Simulation summary

| Compound | Symmetry | System | Functional | Remark | Result | experimental value |
|---|---|---|---|---|---|---|
| okayamalite (Ca2SiB2O7) | - | v_O defect, Wyck. 8f, x/a = 0.08, y/b = 0.18, z/c = 0.81 | r²SCAN with HSE06 band edges | further charges may be stable | (+2/0) CTL above the VBM 3.58 eV; (+2/0) CTL below the CBM 4.15 eV; (0/-1) CTL above the VBM 6.18 eV; (0/-1) CTL below the CBM 1.54 eV; (-1/-2) CTL above the VBM 6.52 eV; (-1/-2) CTL below the CBM 1.20 eV | - |
| monoclinic SrMgB2O5 | P2_1/c, monoclinic | Si_B defect, site multiplicity 4, Wyckoff letter e, coordinates 0.36 0.63 0.12 | HSE06 | - | (+1/-1) CTL above the VBM 4.55 eV; (+1/-1) CTL below the CBM 2.07 eV | - |
| orthorhombic BaThBr6 | Pmma, orthorhombic | H_i defect | DD-RSH-CAM | - | (+1/-1) CTL above the VBM 2.92 eV; (+1/-1) CTL below the CBM 2.15 eV | - |
| tetragonal Zn3BeSe4 | I-42m, tetragonal | H_i defect | r²SCAN with HSE06 band edges | - | (+1/-1) CTL above the VBM 1.51 eV; (+1/-1) CTL below the CBM 1.47 eV | - |
| scheelite-type SrMoO4 | I4_1/a, tetragonal | Cl_O defect | HSE06 | - | (+1/0) CTL above the VBM 3.33 eV; (+1/0) CTL below the CBM 1.91 eV | - |
| MgSc2Se4 spinel | - | Br_Se defect | r²SCAN with HSE06 band edges | - | (+1/0) CTL above the VBM 2.00 eV; (+1/0) CTL below the CBM 0.03 eV | - |
| orthorhombic BiScO4 | Cmmm, orthorhombic | v_O defect, at (x, y, z) = (0.31, 0, 0), Wyckoff 4g | DD-RSH-CAM | further charges may be stable | (+2/+1) CTL above the VBM 1.87 eV; (+2/+1) CTL below the CBM 0.78 eV; (+1/0) CTL above the VBM 1.99 eV; (+1/0) CTL below the CBM 0.67 eV | - |
| 1T-SnSe2 | - | Pr_Sn defect | r²SCAN+rVV10 with HSE06 band edges | 4f levels left out | (0/-1) CTL above the VBM 0.42 eV; (0/-1) CTL below the CBM 0.88 eV | - |
| tetragonal SrS2 | I4/mcm, tetragonal | F_S defect | r²SCAN with HSE06 band edges | further charges may be stable | (0/-1) CTL above the VBM 0.31 eV; (0/-1) CTL below the CBM 2.04 eV | - |
| orthorhombic BiInS3 | Pnma, orthorhombic | N_S defect, 4c lattice site at (0.31, 0.25, 0.71) in reduced coordinates | HSE06 | further charges may be stable | (+3/-1) CTL above the VBM 1.11 eV; (+3/-1) CTL below the CBM 1.06 eV | - |
| monoclinic CaP2O6 | Cc, monoclinic | C_O defect, on the 4a site, fractional coordinates 0.11, 0.1, 0.54 | HSE06 | - | (+2/+1) CTL above the VBM 1.47 eV; (+2/+1) CTL below the CBM 6.22 eV; (+1/0) CTL above the VBM 3.55 eV; (+1/0) CTL below the CBM 4.14 eV; (0/-1) CTL above the VBM 4.27 eV; (0/-1) CTL below the CBM 3.42 eV | - |
| rhombohedral Cu4Zr7S16 | R3m, rhombohedral | vanadium replacing Zr, Wyckoff position 9b at (0.16, 0.84, 0.39) | r²SCAN with HSE06 band edges | - | (+1/0) CTL above the VBM 0.35 eV; (+1/0) CTL below the CBM 0.74 eV; (0/-1) CTL above the VBM 0.70 eV; (0/-1) CTL below the CBM 0.39 eV | - |
| cubic BeTe | F-43m, cubic | Li_Be defect | DD-RSH-CAM | - | (0/-1) CTL above the VBM 0.13 eV; (0/-1) CTL below the CBM 2.81 eV | - |
| wurtzite BeO | - | F_O–Li_Be pair | HSE06 | - | (+1/0) CTL above the VBM 0.22 eV; (+1/0) CTL below the CBM 9.35 eV; (0/-2) CTL above the VBM 8.55 eV; (0/-2) CTL below the CBM 1.03 eV | - |
| rhombohedral BaZrO3 | R-3c, rhombohedral | Cl_O defect | r²SCAN with HSE06 band edges | further charges may be stable | (+1/0) CTL above the VBM 4.70 eV; (+1/0) CTL below the CBM 0.00 eV | - |
| diamond cubic Si | Fd-3m | Ag on Si's site | r²SCAN with HSE06 band edges | - | (+1/0) CTL above the VBM 0.47 eV; (+1/0) CTL below the CBM 0.68 eV; (0/-1) CTL above the VBM 0.82 eV; (0/-1) CTL below the CBM 0.33 eV | Si (Fd-3m): defect level above the valence band 0.38 eV (for Ag, donor, substitutional), defect level below the conduction band 0.79 eV (for Ag, donor), defect level above the valence band 0.34 eV (for Ag, 300 K, acceptor), defect level below the conduction band 0.54 eV (for Ag, acceptor, substitutional) |